Calculated properties

Within DFT-r2SCAN, TiV11B8C4 (Cmmm) is found to have a cell volume V (48 atoms) of 443.0 Å³.

Ca3LaInO4 (I4mm, #107) was studied in DFT-r2SCAN, where its cell volume V (18 atoms) equals 291.8 Å³.

Within PET-OMat-S (machine-learned potential), Nb2Fe3Al (P63/mmc, #194) is found to have a cell volume V (12 atoms) of 164.5 Å³ and a volume per atom of 13.71 Å³.

Within DFT-r2SCAN, Ba3CdZr4O12 (R3, #146) is found to have a cell volume V (hexagonal axes) of 861.6 Å³ and a number of formula units Z of 3.

Within optB88-vdW, rock-salt CaSe (Fm-3m) is found to have a cell volume V (8 atoms) of 207.3 Å³.

InBiC3N6 (R3c) was studied in DFT-r2SCAN, where its cell volume V (hexagonal axes, 66 atoms) equals 1043 Å³ and its volume per atom equals 15.80 Å³.

YbAgSe2 (P212121, #19) was studied in r2SCAN+rVV10, where its cell volume V equals 382.7 Å³ and its number of atoms in the cell equals 16.

Within rSCAN, K2TeBr4 (I4/mmm) is found to have a cell volume V of 503.3 Å³ and a number of atoms in the cell of 14.

Zr4CoNiSb2 (Pm, #6) was studied in DFT-r2SCAN, where its cell volume V equals 159.1 Å³ and its number of formula units Z equals 1.

CaNb2O6 (Pmc21, #26) was studied in DFT-r2SCAN, where its cell volume V equals 233.6 Å³, its number of atoms in the cell equals 18 and its volume per atom equals 12.98 Å³.

Within DFT-PBEsol, Sr2BiTaO6 (R-3) is found to have a cell volume V (hexagonal axes, 30 atoms) of 441.3 Å³.

Within rigid-ion Morse (force field), Ba3ZrTi2O9 (P-3m1, #164) is found to have a cell volume V (Z = 1) of 201.3 Å³ and a volume per atom of 13.42 Å³.

GaAs (P63/mmc, #194) was studied in DFT-PBEsol, where its cell volume V equals 75.32 Å³, its number of atoms in the cell equals 4 and its volume per atom equals 18.83 Å³.

Within r2SCAN+rVV10, RbHf4S8 (R-3m, #166) is found to have a cell volume V (hexagonal axes, Z = 3) of 1094 Å³.

La2W2C3 (C2/m, #12) was studied in DFT-PBEsol, where its cell volume V (14 atoms) equals 224.5 Å³ and its volume per atom equals 16.03 Å³.

RuBiSb (P21/c) was studied in DFT-PBEsol, where its cell volume V (Z = 4) equals 266.7 Å³.

K3NaSe4O10 (Pm, #6) was studied in DFT-r2SCAN, where its cell volume V equals 327.1 Å³ and its number of atoms in the cell equals 18.

Within DFT (LDA), MoZn6 (Fm-3m, #225) is found to have a cell volume V of 418.4 Å³, a number of formula units Z of 4 and a volume per atom of 14.94 Å³.

gamma-CuBr (F-43m) was studied in r2SCANh, where its cell volume V equals 182.3 Å³ and its number of formula units Z equals 4.

Within DFT-r2SCAN, La2GaAl3 (P-6m2, #187) is found to have a cell volume V of 151.6 Å³ and a number of formula units Z of 1.

Ga2AlBP4 (P3m1, #156) was studied in WC, where its cell volume V (8 atoms) equals 146.4 Å³.

Within MACE-MPA-0 (machine-learned potential), YRhZn4 (F-43m, #216) is found to have a cell volume V (Z = 4) of 372.9 Å³.

Sb6O13 (Imm2, #44) was studied in DFT-PBEsol, where its cell volume V (38 atoms) equals 549.9 Å³.

Within DFT-r2SCAN, V3Al (P21/m, #11) is found to have a cell volume V of 111.1 Å³, a number of atoms in the cell of 8 and a volume per atom of 13.89 Å³.

Within DFT-r2SCAN, Cu4Al (P213, #198) is found to have a cell volume V (20 atoms) of 243.8 Å³ and a volume per atom of 12.19 Å³.

LaAu2ZnGa (I-4m2, #119) was studied in DFT-PBEsol, where its cell volume V equals 204.9 Å³ and its number of atoms in the cell equals 10.

Within MACE-MPA-0 (machine-learned potential), Zr2TiNbSi4 (Pm, #6) is found to have a cell volume V of 131.4 Å³ and a number of atoms in the cell of 8.

Within DFT-PBEsol, NaBiF4 (I41/amd, #141) is found to have a cell volume V (24 atoms) of 342.7 Å³.

Within DFT (LDA), MgGaP2C2 (Pmm2, #25) is found to have a cell volume V (Z = 1) of 100.4 Å³.

Fe3CrO6 (R32, #155) was studied in DFT-HSE06, where its cell volume V (hexagonal axes, Z = 6) equals 596.4 Å³.

Within DFT-r2SCAN, CaHgTi2O6 (P42/nmc) is found to have a cell volume V (Z = 4) of 450.4 Å³ and a volume per atom of 11.26 Å³.

YNbF6 (P21/m) was studied in r2SCAN+rVV10, where its cell volume V equals 702.2 Å³ and its number of atoms in the cell equals 48.